First-principles data

La₄GaAsSe₂ in P2/m was studied in r²SCAN+rVV10, where its average imaginary part of the interband relative permittivity (800–2500 nm) equals 20.

ZrPt₅ in Cmmm was studied in r2SCAN, where its average imaginary part of the interband relative permittivity (800–2500 nm) equals 38.

Within r2SCAN, NiPtCu in P4/nmm is found to have an average imaginary part of the interband relative permittivity (800–2500 nm) of 54.

Ca₂Au₇ in Cmcm was studied in r2SCAN, where its average imaginary part of the interband relative permittivity (800–2500 nm) equals 47.

Within r2SCAN, RhCu4Zn in C2/m is found to have an average imaginary part of the interband relative permittivity (800–2500 nm) of 31.

Within r²SCAN+rVV10, CaHfSb₂ in R3m is found to have an average imaginary part of the interband relative permittivity (800–2500 nm) of 15.

Within r2SCAN, Ti₂RuCu in P4/mmm is found to have an average imaginary part of the interband relative permittivity (800–2500 nm) of 28.

Within r2SCAN, RhIr₂Al₃ in P4/mmm is found to have an average imaginary part of the interband relative permittivity (800–2500 nm) of 24.

Within r2SCAN, LaTaCo in P4/nmm is found to have an average imaginary part of the interband relative permittivity (800–2500 nm) of 20.

NbIrZn in Cmcm was studied in r2SCAN, where its average imaginary part of the interband relative permittivity (800–2500 nm) equals 27.

FePdAgAu in P4mm was studied in r2SCAN, where its average imaginary part of the interband relative permittivity (800–2500 nm) equals 37.

Within r2SCAN, SrAg₂InSn in Imm2 is found to have an average imaginary part of the interband relative permittivity (800–2500 nm) of 18.

Within r²SCAN+rVV10, ScZrSb2 in R-3m is found to have an average imaginary part of the interband relative permittivity (800–2500 nm) of 12.

Within r2SCAN, Hf2ZnB2 in Cmmm is found to have an average imaginary part of the interband relative permittivity (800–2500 nm) of 17.

Within r2SCAN, Ti₂PtZn in I4/mmm is found to have an average imaginary part of the interband relative permittivity (800–2500 nm) of 36.

Within r2SCAN, VZnAl2 in I-4m2 is found to have an average imaginary part of the interband relative permittivity (800–2500 nm) of 19.